Calculated properties

r2SCAN gives Y6Ag5Zn (Cmmm) a free-carrier plasma frequency of 3.83 eV, a root-mean-square Fermi velocity of 4.85 ×10⁵ m/s, a resistivity–mean free path product (ρλ) of 17.2 ×10⁻¹⁶ Ω m², a smallest principal plasma frequency of 3.74 eV, a maximum plasma frequency of 3.91 eV and an electrical resistivity times electron mean free path (ρ·λ) for transport along the best axis of 16.6 ×10⁻¹⁶ Ω m².
rev-vdW-DF2 predicts that ordered ZnSn0.5Ge0.5S3 (R3, No. 146) has a volume per atom of 20 A^3/atom.
r2SCAN+U gives V4O13P2 (P1, No. 1) a magnetic moment of 0.2 Bohr magnetons per atom.
r2SCAN predicts that Cs2KPdF6 (I4/mmm) has a B0 of 38 GPa.
r2SCAN gives Al2GaSc3 (P4/mmm, No. 123) a Sc 3d contribution to N(EF) in states per eV per Sc atom of 0.56, a Ga 4s contribution to N(EF) in states per eV per Ga atom of 0.030, a Ga 4p contribution to N(EF) in states per eV per Ga atom of 0.12 and an Al 3p contribution to N(EF) in states per eV per Al atom of 0.097.
RPA+ on HSE06's orbitals gives Fe migration by the interstitial mechanism in SiC (4H, charge +2) (remark: At the highest saddle the closed shell isn't the lowest electronic state; If the spin changes on the way, to 4 unpaired electrons, the barrier in r2SCAN could be as low as 2.48 eV; If the spin changes on the way, to 4 unpaired electrons, the barrier in HSE06 could be as low as 2.27 eV; If the spin changes on the way, to 2 unpaired electrons, the barrier in r2SCAN in the smaller cell could be as low as 2.63 eV; this method missed its lab check) a migration barrier in the (0 0 1) plane of 3.31 eV.
r2SCAN predicts that ZnCu3Ni6 (Cm, No. 8) has a bulk resistivity times mean free path along the axis where the product is largest of 13.4 ×10⁻¹⁶ Ω m² and a transport spin polarization Pt of 62 %.
r2SCAN+rVV10 shifted to the HSE06 gap predicts that YNaTeSe (R3m, No. 160) has a calculated blueshift of the absorption onset from the bandgap of 1.07 eV, a direct-transition absorption onset at α = 10 × 10⁴ cm⁻¹ of 3.10 eV, a coefficient of direct absorption for 589 nm light of 0.00 per μm and a theoretical maximum power conversion efficiency of a 0.5 μm thick solar cell from direct absorption of 2.5 %.
r2SCAN predicts that CoTiZr (P4/nmm, No. 129) has a bulk resistivity times mean free path along the axis where the product is largest of 14.2 ×10⁻¹⁶ Ω m².
r2SCAN+U predicts that CrLuO4 (I4_122, No. 98) has a 11 component of the elastic stiffness tensor in Voigt notation of 244 GPa, a 12 component of the elastic stiffness tensor in Voigt notation of 76.5 GPa, a 13 component of the elastic stiffness tensor in Voigt notation of 98.1 GPa, a 33 component of the elastic stiffness tensor in Voigt notation of 326 GPa, a 44 component of the elastic stiffness tensor in Voigt notation of 54.8 GPa and a 66 component of the elastic stiffness tensor in Voigt notation of 22.3 GPa.
r2SCAN+rVV10 with HSE06 band edges gives C vacancy in C4H8Li2O8 (P-1) (site 2i at 0.38 0.84 0.17, in equilibrium with the phases into which the crystal would decompose) (remark: further charges may be stable) an energy of defect formation with the Fermi level at the gap centre of 0.42 eV.
r2SCAN+SOC predicts that BeHgS2 (Pmn2_1, No. 31) has a valence-band spin splitting Δv of 17 meV, a k-linear spin-splitting coefficient of the valence band of 0.37 eV Å, a conduction-electron spin splitting of 0.00 meV and a SOC-induced spin-splitting parameter α (conduction band) of 0.06 eV Å.
r2SCAN+rVV10 gives InGaThCl6 (P-31c) a basal-plane hole effective mass of 1.2 m0 and a hole effective mass along [001] of 5.8 m0.
r2SCAN gives CuGa2AsS2 (I-4m2) a minimum Cu–S interatomic distance of 2.30 Å, a minimum Ga–S interatomic distance of 2.34 Å and a minimum Ga–As interatomic distance of 2.41 Å.
r2SCAN predicts that UCoAl (P-62m) has a Js of 0.39 T and a spin polarization at the Fermi level of 1 %.
r2SCAN predicts that Li2Mg5S6 (P42/nmc) has a formation energy per atom of -1.6 eV/atom.
r2SCAN+U+rVV10 shifted to the HSE06 gap predicts that Fe2MgI8 (C2/m, No. 12) has a refractive index nb at 589 nm of 2.46, a n(589 nm) at 30° from c of 2.76 and a 589 nm refractive index along an indicatrix axis inclined at 32° to a of 3.08.
r2SCAN+rVV10 predicts that P63/mmc Ru(10-10) on P-6m2 WC(10-10) has a work of separation of 5.54 J/m2, a shortest distance across the interface of 1.90 Å and a contact potential difference of -0.722 eV.
r2SCAN+rVV10 gives Im-3m Cr(110) on I-42d ZnGeAs2(101) (remark: this method failed a lab check: work of separation) a work of separation of 2.25 J/m2.
r2SCAN gives Cu7O20Te2S2 (P-1, No. 2) a mean net atomic charge of Cu from Bader analysis of 1.35 e, a mean net atomic charge of Te from Bader analysis of 2.44 e, a mean net atomic charge of S from Bader analysis of 4.08 e and a mean net atomic charge of O from Bader analysis of -1.12 e.
WC gives Sn2NiCu4Ag (Pm, No. 6) ((010)-plane biaxial strain: -1%) a volume per atom of 14 A^3/atom.
r2SCAN predicts that RuSrAs2 (P4/nmm, No. 129) has a calculated bandgap energy of 0.0 eV.
r2SCAN predicts that Mn2Th2Si2C (C2/m, No. 12) has a magnitude of the Mn spin magnetic moment with spin-orbit coupling of 2.64 μ_B.
r2SCAN+U predicts that lammerite (Cu3(AsO4)2) (P21/c) has an energy above hull (E_hull) of 18 meV/atom and a mass density of 5.34 g/cm3. In the lab, it shows a density of 5.263 g/cm³ (lammerite, X-ray density from cell).